CaAg2CrF8 (P2/m) | r2SCAN+U | net magnetic moment 0.2 μB/atom
Ca2MgNi2 (P4/mbm, No. 127), point defect Vac_Ni^{0}, 30-atom cell, chemical potentials of the pure elements | MACE-MPA-0 (machine-learned potential) | formation energy 0.3 eV